Simulation summary

| Compound | Symmetry | Theory | Refractive index at long wavelengths | Electronic permittivity | Refractive index at 589 nm | Birefringence at long wavelengths | Birefringence at 589 nm | Abbe number |
|---|---|---|---|---|---|---|---|---|
| YbPuO4 | #166 | r²SCAN shifted to the HSE06 gap | 2.31 | 5.34 | 2.41 | 0.183 | 0.199 | 18 |